Computed values

Within PBEsol, CaRhSi2 (#63) is found to have a total magnetization per formula unit of 0.00 Bohr magnetons.
CuGeF6 (#2) was studied in LDA+U (remark: other calculations of this phase find no net moment), where its magnetic moment equals 1.00 μB per formula unit.
Within r2SCANh, NaY2MgIrH12 (R3m) is found to have a magnetic moment per formula unit of 0.00 μB.
TmNiBN (#129) was studied in r2SCAN (remark: 4f moments left out), where its M_tot equals 0.00 μB per formula unit.